- tetragonal Ni₂Mg₄Y (P4₂/mnm, No. 136): r2SCAN average partial charge on yttrium by Bader partitioning 1.56 e, average partial charge on magnesium by Bader partitioning 1.35 e, average partial charge on nickel by Bader partitioning -3.48 e
- monoclinic YLa₂CaSb₄ (P2/m, No. 10), 121Sb Mössbauer effect: r2SCAN+rVV10 mean IS (vs. InSb) 0.88 mm/s
- cubic AgPtCa₆Sr₂ (Fm-3m, No. 225): r2SCAN absorptive part of the interband relative permittivity at 0.5 eV 32, absorptive part of the interband relative permittivity at 0.75 eV 25, absorptive part of the interband relative permittivity at 1 eV 25, absorptive part of the interband relative permittivity at 1.25 eV 24, absorptive part of the interband relative permittivity at 1.5 eV 14, absorptive part of the interband relative permittivity at 2 eV 7.4
- BaSrLa2N2O2 (R3m), 1 + 1 superlattice: BEEF-vdW average volume per atom 19.4 Å3/atom
- monoclinic RhBa₆N₂Br₃ (C2/m, No. 12): r2SCAN+SOC VB spin splitting 0.00 meV, VB spin-splitting coefficient α 0.00 eV Å, spin-orbit-induced spin splitting in the conduction band 0.00 meV, conduction-band spin-splitting coefficient α 0.00 eV Å
- Mn3Co4Ga (I4/mmm): r2SCAN local magnetic moment on Co 1.00 Bohr magnetons, local magnetic moment on Ga -0.09 Bohr magnetons
- rhombohedral MnCsCl₃ (R-3m, No. 166), T/K = 300: r2SCAN+U+rVV10 50% thermal conductivity accumulation frequency at 100 nm grain size 36 cm⁻¹, 90% thermal conductivity accumulation frequency at 100 nm grain size 164 cm⁻¹
- VCrCoPt (Pmmm): r2SCAN density of states at the Fermi energy including spin-orbit interaction 0.88 per eV per atom, cohesive energy per atom with spin-orbit coupling (SOC) 4.70 eV atom⁻¹
- tetragonal HgMgSi₂P₄ (I-4, No. 82): r2SCAN thermal expansion contribution to the band gap temperature coefficient at 300 K -0.11 meV/K, ΔEg from zero-point lattice expansion -14 meV, thermal expansion contribution to the band gap renormalization at 300 K (including zero-point expansion) -36 meV
- orthorhombic TaCuS₃ (Pnma, No. 62): r2SCAN+SOC (remark: The undoped crystal's own electrons and holes change the coefficient by 10 μV/K or more up to 10¹⁹ per cm³ at 600 K and up to 10²⁰ at 900 K, and the second set's often at heavier doping and lower temperature too. Those values, of which some even have their sign reversed, hang on the gap, and on giving electrons and holes the same relaxation time. r2SCAN usually makes a gap too narrow) intrinsic thermopower at 300 K -71 μV K⁻¹, intrinsic thermopower at 600 K -29 μV K⁻¹
- monoclinic FeCeLi₂H₈ (P2/m, No. 10): r2SCAN absorptive part of the interband relative permittivity at 0.5 eV 2.5, absorptive part of the interband relative permittivity at 0.75 eV 0.65, absorptive part of the interband relative permittivity at 1 eV 0.50, absorptive part of the interband relative permittivity at 1.25 eV 0.63, absorptive part of the interband relative permittivity at 1.5 eV 0.53, absorptive part of the interband relative permittivity at 2 eV 2.0
- orthorhombic SnCa₂, Hᵢ defect: HSE06 (0/-1) defect level above the top of the valence band 0.00 eV, (0/-1) defect level below the bottom of the conduction band 0.39 eV
- rhombohedral ULa₃Rb₃S₈ (R-3m, No. 166): r2SCAN+rVV10 average volume per atom 31.8 Å3/atom
- Ag2ZnGeSe4 (I-4), electrons: HSE06+SOC peak thermoelectric power factor per relaxation time at 300 K 1.4 ×10¹⁰ W/(m K² s), peak thermoelectric power factor per relaxation time at 600 K 3.7 ×10¹⁰ W/(m K² s), peak thermoelectric power factor per relaxation time at 900 K 7.2 ×10¹⁰ W/(m K² s)
- orthorhombic SnS (Cmc2₁, No. 36): HSE06+SOC ratio of electrical conductivity to relaxation time at 900 K without doping 0.0014 ×10¹⁸ per Ω m s
- rhombohedral Cd₃Mg₂SSe₄ (R3m, No. 160), (0001)-plane biaxial strain: +1.5%, cell clamped out of plane: PBEsol calculated bandgap energy 0.98 eV
- rhombohedral BiSr₂SbO₆ (R-3, No. 148): PBEsol calculated bandgap energy 2.21 eV
- Ca2FePtO6 (P21/c): r2SCAN+U modulus of rigidity 74.7 GPa, modulus of elasticity in tension 196 GPa, Poisson ratio 0.31, mass per unit volume 6.23 g/cm3, hydrostatic bulk modulus 172 GPa, universal anisotropy index (5G_V/GR + KV/KR − 6) 0.13
- tetragonal Ni₂Pt₃Fe₂ (I4mm, No. 107): EAM (force field) (remark: doubtful: it relaxed to a cell whose proportions differ from the given one's by over 8%) incompressibility 181 GPa
- Sr3Rh4Si4 (Immm): r2SCAN shortest Rh–Si distance 2.36 Å, shortest Sr–Rh distance 3.18 Å, shortest Sr–Si distance 3.22 Å
- monoclinic MnSeO₄·H₂O (C2/c, No. 15): r2SCAN+U valence-band separation Ev1 − Ev2 within the VBM spin channel 0.00 eV
- cubic CdRhHo₄ (F-43m, No. 216): r2SCAN free-carrier plasma frequency 1.61 eV, Fermi velocity vF (rms) 1.77 ×10⁵ m/s, ρλ 37.2 ×10⁻¹⁶ Ω m²
- wurtzite-stannite ZnCu₂SiSe₄, P_Si defect: r2SCAN with HSE06 band edges zero-phonon line (ZPL) for hole capture at q = 0 0.85 eV, Franck-Condon shift dFC for capture of a hole by a center of charge 0 0.24 eV, average vibrational quantum for hole capture by a center of charge 0 21 meV, Huang–Rhys factor S (lower bound, hole capture, q = 0) 11.7, classical energy barrier for hole capture by multiphonon emission at charge 0 0.38 eV, peak photon energy emitted if hole capture by the 0 charge state is radiative 0.61 eV
- monoclinic Sn₂Fe₂Th₂C (C2/m, No. 12): r2SCAN density of states at the Fermi energy including spin-orbit interaction 0.32 per eV per atom